{"compound": "SrIr₆SiSb₃", "space_group": "P6̄m2", "method": "DFT (r2SCAN)", "interband ε2 (3 eV)": 18, "interband ε2 (5 eV)": 10}
{"compound": "Sr₂Pd₂Bi₃", "space_group": "Cmcm", "method": "r2SCAN+rVV10", "interband ε2 (0.5 eV)": 41, "interband ε2 (0.75 eV)": 42, "interband ε2 (1 eV)": 30, "interband ε2 (1.25 eV)": 30, "interband ε2 (1.5 eV)": 27, "interband ε2 (2 eV)": 13}
{"compound": "Ca₃Sn₂N₂", "space_group": "P2₁/m", "method": "DFT (r2SCAN)", "interband ε2 (0.5 eV)": 8.0, "interband ε2 (0.75 eV)": 6.0, "interband ε2 (1 eV)": 3.0, "interband ε2 (1.25 eV)": 1.7, "interband ε2 (1.5 eV)": 2.3, "interband ε2 (2 eV)": 9.2}
{"compound": "Ba₂PdSn₆", "space_group": "P3̄m1", "method": "DFT (r2SCAN)", "interband ε2 (3 eV)": 14, "interband ε2 (5 eV)": 6.2}
{"compound": "MgGaSnS₄", "space_group": "Imma", "method": "DFT (r2SCAN)", "interband ε2 (3 eV)": 3.9, "interband ε2 (5 eV)": 7.5}
{"compound": "Ti₈FeRh₃", "space_group": "P4/mmm", "method": "DFT (r2SCAN)", "interband ε2 (3 eV)": 16, "interband ε2 (5 eV)": 11}
{"compound": "CrMn₂ZnN", "space_group": "P4/mmm", "method": "DFT (r2SCAN)", "interband ε2 (0.5 eV)": 57, "interband ε2 (0.75 eV)": 35, "interband ε2 (1 eV)": 21, "interband ε2 (1.25 eV)": 22, "interband ε2 (1.5 eV)": 28, "interband ε2 (2 eV)": 18}
{"compound": "BaZrPt", "space_group": "P4/nmm", "method": "DFT (r2SCAN)", "interband ε2 (0.5 eV)": 18, "interband ε2 (0.75 eV)": 16, "interband ε2 (1 eV)": 14, "interband ε2 (1.25 eV)": 17, "interband ε2 (1.5 eV)": 22, "interband ε2 (2 eV)": 12}
{"compound": "La2RuP", "space_group": "Amm2", "method": "DFT (r2SCAN)", "interband ε2 (0.5 eV)": 43, "interband ε2 (0.75 eV)": 44, "interband ε2 (1 eV)": 33, "interband ε2 (1.25 eV)": 26, "interband ε2 (1.5 eV)": 26, "interband ε2 (2 eV)": 22}
{"compound": "TaMo₃BeB₃", "space_group": "Amm2", "method": "DFT (r2SCAN)", "interband ε2 (0.5 eV)": 62, "interband ε2 (0.75 eV)": 43, "interband ε2 (1 eV)": 30, "interband ε2 (1.25 eV)": 26, "interband ε2 (1.5 eV)": 22, "interband ε2 (2 eV)": 19}
{"compound": "Zr₃Zn₄", "space_group": "I4/mmm", "method": "DFT (r2SCAN)", "interband ε2 (0.5 eV)": 64, "interband ε2 (0.75 eV)": 52, "interband ε2 (1 eV)": 39, "interband ε2 (1.25 eV)": 32, "interband ε2 (1.5 eV)": 24, "interband ε2 (2 eV)": 19}
{"compound": "ReBe₂₂", "space_group": "Fd3̄m", "method": "DFT (r2SCAN)", "interband ε2 (3 eV)": 17, "interband ε2 (5 eV)": 11}